At the r2SCAN+rVV10 level, Ni2O(SO4)2·9H2O [P1, No. 1] shows a cell volume (Z = 1) of 338.0 Å³.

According to r2SCAN+rVV10, Ba3Bi4 [Fdd2] has a unit cell volume of 2325 Å³ and a number of formula units Z of 8.

At the BLYP level, Sc2PBr3 [P4/mmm] shows a cell volume of 160.4 Å³ and a number of formula units Z of 1.

According to DFT-LDA, ZnCd2S2Se [Imm2, No. 44] has a unit-cell volume of 280.9 Å³ and a number of formula units Z of 2.

According to r²SCAN, GaRh2Th2 [Immm, No. 71] has a conventional cell volume of 213.0 Å³, a number of formula units Z of 2 and a volume per atom of 21.30 Å³.

At the r²SCAN level, MnFe8Ni3 [Pmmm] shows a volume of the conventional unit cell (12 atoms) of 140.6 Å³.

At the r²SCAN level, Fe4SrO7 [P312, No. 149] shows a unit cell volume of 152.9 Å³, a number of formula units Z of 1 and a volume per atom of 12.74 Å³.

According to GGA-PBEsol, Li7Ag2 [P-31m] has a unit cell volume (9 atoms) of 153.1 Å³.